Crystal, Space group, Case, Method, Volume V calculated within the local density approximation (LDA) [Å³/atom], LDA formation energy [eV/atom], Largest atomic magnetic moment in the local density approximation [Bohr magnetons]
CoMn3MoN5, P63mc, compare: mixture, DFT-LDA, 8.29, -0.452, 2.20